r²SCAN gives Pt2B (space group Pnma, No. 62) an interband ε2 (0.5 eV) of 33, an interband ε2 (0.75 eV) of 27, an interband ε2 (1 eV) of 19, an interband ε2 (1.25 eV) of 15, an interband ε2 (1.5 eV) of 19 and an interband ε2 (2 eV) of 17.